Calculated properties

Task: estimate the r2SCAN+D3(BJ) result for Mo2ReSnS8 (Amm2).
Answer: unit cell volume (48 atoms) 915.6 Å³

Q: What does PET-MAD-S 1.6 (machine-learned potential) give for BaTiF6 (barium fluorotitanate) (R-3m)?
A: The unit cell volume (hexagonal axes) is 343.5 Å³, the number of atoms in the cell is 24 and the volume per atom is 14.31 Å³.

Task: estimate the hybrid DFT (HSE06) result for RuV2O5 (P21/c).
Answer: conventional cell volume (Z = 4) 322.6 Å³

Task: estimate the MACE-MPA-0 (machine-learned potential) result for ZrN (zirconium mononitride) (P63/mmc).
Answer: unit cell volume 49.11 Å³, number of atoms in the cell 4 and volume per atom 12.28 Å³

Q: What does DFT (r2SCAN) give for AcIr2P (Cmcm)?
A: The conventional cell volume is 309.8 Å³, the number of atoms in the cell is 16 and the volume per atom is 19.36 Å³.

Task: estimate the DFT (r2SCAN) result for YMo2Al4 (I4/mmm).
Answer: cell volume V 240.8 Å³ and number of formula units Z 2

Task: estimate the hybrid DFT (HSE06) result for Zn6SeSTe4 (I222).
Answer: unit cell volume 571.5 Å³, number of formula units Z 2 and volume per atom 23.81 Å³

Q: What does DFT (r2SCAN) give for ordered Ba0.5Ca0.5FBr (P4mm)?
A: The volume of the unit cell is 134.8 Å³ and the number of atoms in the cell is 6.

Q: What does DFT (PBEsol) give for Cs2Ti2O5 (C2/m)?
A: The volume of the unit cell (18 atoms) is 315.9 Å³.

Q: What does PET-MAD-S 1.6 (machine-learned potential) give for tetragonal perovskite lead titanium oxide?
A: The volume of the conventional unit cell (5 atoms) is 65.34 Å³ and the volume per atom is 13.07 Å³.

Task: estimate the DFT (LDA) result for zinc-blende SiGe.
Answer: volume of the conventional unit cell 167.6 Å³ and number of formula units Z 4

Q: What does DFT (r2SCAN) give for Ba3CaMg5Bi6 (P31m)?
A: The volume of the conventional unit cell is 531.6 Å³ and the number of formula units Z is 1.

Task: estimate the r2SCAN+rVV10 result for orthorhombic germanium monoselenide.
Answer: cell volume V 187.6 Å³ and number of formula units Z 4

Q: What does DFT (r2SCAN) give for Y3RhGa5 (P-62m)?
A: The volume of the unit cell (Z = 1) is 176.6 Å³.

Q: What does r2SCAN+rVV10 give for C24H40N2O4 (P-1)?
A: The unit cell volume is 550.2 Å³ and the number of atoms in the cell is 70.

Q: What does PET-OMat-S+D3(BJ) (machine-learned potential) give for HfSn3S3Se5 (Pm)?
A: The unit-cell volume is 292.2 Å³ and the number of atoms in the cell is 12.